Calculated properties

With r²SCAN, we obtain for Ag2AlBaZn in Imm2 an electron occupation of the 3p subshell per aluminum atom of 2.9 and a band center ε_3p − EF of occupied Al states of -2.15 eV.

Calculations on Al3C8V12 in P63/mcm with r²SCAN yield a DOS at the Fermi level of 0.45 per eV per atom.

With PET-OMAD-S (machine-learned potential), we obtain for AuCuIn2O4 in P-6m2 (at 4 GPa) a lowest ω_opt(Γ) (< 0 if imaginary) of 31.04 cm-1.

Calculations on C2SiZr4 in Cmcm with r²SCAN yield an electron occupation of the 4d subshell per zirconium atom of 2.9, a band center ε_4d − EF of occupied Zr states of -2.39 eV, an electron occupation of the 3p subshell per silicon atom of 3.1, a band center ε_3p − EF of occupied Si states of -2.65 eV, an electron occupation of the 2p subshell per carbon atom of 3.3 and a band center ε_2p − EF of occupied C states of -2.90 eV.

With r²SCAN+rVV10, we obtain for KHg2InS4 in I222 a distance to the convex hull of 15 meV atom⁻¹, a cohesive energy per atom of 2.86 eV atom⁻¹, a D_calc of 5.30 g cm⁻³ and a heat of formation with spin-orbit effects included of -0.693 eV atom⁻¹.

With r²SCAN+rVV10, we obtain for the TiSi2(010) (Cmcm)/rhombohedral InSe(0001) interface (remark: this method failed a lab check: work of separation) a work of separation W_sep of 0.98 J m-2.

With r²SCAN, we obtain for C49 zirconium disilicide a Zr 4d partial density of states at the Fermi level per eV per Zr atom of 0.39 and a Si 3p partial density of states at the Fermi level per eV per Si atom of 0.096.

With r²SCAN+rVV10, we obtain for the cubic LaSn3(111)/cubic Na2S(111) interface a shortest distance across the interface of 3.03 Å and an interfacial dipole of 1.38 eV.

Calculations on Ca2Nb2O7 in P21 with r²SCAN yield an ε(0) of 35.9. In experiments on it, the static permittivity is 45 (monoclinic, constant strain, 33 component).

With r²SCAN, we obtain for La3Co2Ge4 in C2/m a bulk modulus of 74 GPa.

Calculations on AlCaPt3Zn in P2/m with HSE (remark: without LO-TO splitting) yield a highest optical phonon frequency at Γ of 336 cm-1.

With r²SCAN+rVV10, we obtain for Bi6MnTe10 in R-3m a V/N of 33.7 Å³ per atom.

Calculations on Ge2LaMgPd2(10-10) in P-3m1 (top layer half a layer of LaMg, then PdGe) with r²SCAN yield a shift of the outer La atoms toward the vacuum, relative to the slab midplane of -0.41 Å and a shift of the outer Mg atoms toward the vacuum, relative to the slab midplane of -0.18 Å.

With r²SCAN+rVV10, we obtain for BeCaCl5Na in C2/c an electron occupation of the 3p subshell per chlorine atom of 5.6 and a mean energy of the filled chlorine 3p states measured from the valence band edge of -1.37 eV.

Calculations on Ca3O4Sr in Cmmm with GGA-PBEsol (remark: doubtful) yield an effective mass of electrons of 0.55 m₀.

With GGA-PBEsol, we obtain for Al2C3Ti5 MAX phase a D_calc of 4.24 g cm⁻³, a decomposition energy (negative if stable) of 0 meV atom⁻¹ and a DOS(EF) of 0.32 per eV per atom.